DFT results

compound  space group  system  method  result  expt.
Ag20Bi3F32Ru  I-42m  -  DFT (r2SCAN)  mean atomic volume 14.6 A^3/atom  -
CoFe14Ni  I4/mmm  -  PBEsol+DMFT  largest paramagnetic-state d-shell local moment at long times 1.849 Bohr magnetons; largest instantaneous d-electron local moment 2.374 Bohr magnetons  -
In(OH)3 (indium hydroxide)  R-3  based on the r2SCAN crystal structure  hybrid DFT (HSE06)  calculated energy gap 4.63 eV  In(OH)3 (Im-3): band gap 5.17 eV
As2Au3F18  P21/c  -  r2SCAN+rVV10  electron mass parallel to the c-axis 11 mₑ; effective mass of electrons along the crystallographic b axis 17 mₑ  -
Ga2GeSe2  P3m1  -  r2SCAN+rVV10  calculated energy gap 0.79 eV  -
FrHPt  Cmcm  -  DFT-PBEsol  softest optical mode frequency at q = 0 (negative if unstable) 19.19 cm⁻¹  -
KAgZrF6  P312  -  DFT (r2SCAN)  distance to the convex hull 58 meV per atom; E_coh per atom 4.82 eV atom⁻¹; calculated density 3.53 g cm⁻³  -
BeSe  P4/nmm  -0.5% uniaxial strain along [100]  DFT (r2SCAN)  calculated energy gap 3.22 eV  unstrained BeSe (adamantine, F-43m): band gap 4.3 eV (300 K)
C5Ca2Ni3Sr2  C2/m  -  DFT (r2SCAN)  maximum ρλ over the transport axes 150 ×10⁻¹⁶ Ω m²  -
GeSi2Sr2Zn  P63/mmc  -  DFT (r2SCAN)  absorption cross section per unit volume of a small sphere in water from 400 to 700 nm 14 μm²/μm³; absorption cross section per unit volume of a small sphere in water from 700 to 1350 nm 6.4 μm²/μm³  -
I6PuSn2  C2/m  -  r2SCAN+rVV10  ΔE_f -0.80 eV atom⁻¹  -
Ge3HfPRh6  P-6m2  -  DFT (r2SCAN)  bulk elastic modulus 219 GPa  -
NiTcI6  P-31m  -  hybrid DFT (HSE06)  calculated energy gap 1.58 eV  -
YCoRuGa2  I-4m2  -  DFT (r2SCAN)  Drude plasma frequency 2.19 eV; Fermi velocity v_F (rms) 3.04 ×10⁵ m/s; ρ·λ 33.3 ×10⁻¹⁶ Ω m²; min. plasma freq. 1.52 eV; ħω_p (max) 2.46 eV; ρ_0λ along the best axis 26.8 ×10⁻¹⁶ Ω m²  -
MoPt6Rh2  P42/mnm  -  DFT (r2SCAN)  absorption cross section per unit volume of a small sphere in water from 400 to 700 nm 7.6 μm²/μm³; absorption cross section per unit volume of a small sphere in water from 700 to 1350 nm 1.9 μm²/μm³  -
Sc3Ir7Si4  C2/m  -  DFT (r2SCAN)  mean atomic volume 15.2 A^3/atom  -